First-principles data

Within r2SCAN+rVV10, CsPuRhS$_{3}$ (P2$_{1}$/m, no. 11) is found to have an energy above hull of 103 meV/atom, a cohesive energy of 4.65 eV/atom, a states at Fermi level of 0.60 per eV per atom, an unenhanced Sommerfeld coefficient of 8.46 mJ/(mol K²), a density of 5.77 g/cm³ and a formation energy with spin-orbit coupling of -1.401 eV/atom.
RuS$_{5}$Y$_{7}$ (Cmc2$_{1}$, no. 36) was studied in r2SCAN, where its energy above hull equals 4 meV/atom, its cohesive energy equals 5.66 eV/atom, its states at Fermi level equals 0.43 per eV per atom, its unenhanced Sommerfeld coefficient equals 13.1 mJ/(mol K²) and its density equals 5.01 g/cm³.